Simulation summary

Task: estimate the HSE06+D3 result for As₂Se₃ (space group C2/m, No. 12) (-2% uniaxial strain along [010]).
Answer: maximum distance from Se to its first-shell neighbors 2.873 Å and average transverse strain 0.770 %

Task: estimate the r2SCAN+D3(BJ) result for TiSe₃ (space group Cmcm, No. 63) (-2.4% biaxial strain in the (010) plane).
Answer: maximum distance from Se to its first-shell neighbors 2.853 Å and out-of-plane strain normal to (010) 0.851 %